DFT-PBE gives GdCs5S4 [P42/nmc] a volume of the conventional unit cell of 890.6 Å³ and a number of atoms in the cell of 20.
PET-OMat-S+D3(BJ) (machine-learned potential) predicts that half-Heusler PtTiGe has a volume of the unit cell of 208.2 Å³, a number of atoms in the cell of 12 and a volume per atom of 17.35 Å³.